First-principles data

Q: What does PBEsol give for NiNb₃ (space group Pm3̄n)?
A: The volume of the unit cell (8 atoms) is 127.0 Å³.

Task: estimate the WC result for AgLaSe₂O₈ (space group P3̄m1).
Answer: volume of the unit cell 195.7 Å³, number of formula units Z 1 and volume per atom 16.31 Å³

Q: What does rigid-ion Morse (force field) give for SnGe₃O₈ (space group C2/m)?
A: The volume of the unit cell is 240.0 Å³, the number of formula units Z is 2 and the volume per atom is 9.999 Å³.

Task: estimate the PBEsol result for In3BAs2Sb2 (space group Pmm2).
Answer: volume of the unit cell (8 atoms) 215.3 Å³ and volume per atom 26.91 Å³

Task: estimate the PBEsol result for HfWO5 (space group Pmn21).
Answer: volume of the unit cell 197.7 Å³, number of formula units Z 2 and volume per atom 14.12 Å³

Q: What does MACE-MPA-0 (machine-learned potential) give for V₂TaSi₆ (space group C222)?
A: The volume of the unit cell is 240.0 Å³, the number of atoms in the cell is 18 and the volume per atom is 13.33 Å³.

Task: estimate the r²SCAN result for HfTiCN (space group P4/mmm).
Answer: volume of the unit cell (Z = 1) 44.30 Å³

Task: estimate the r²SCAN result for Ta (tantalum) (space group P6/mmm).
Answer: volume of the unit cell 130.5 Å³ and number of atoms in the cell 7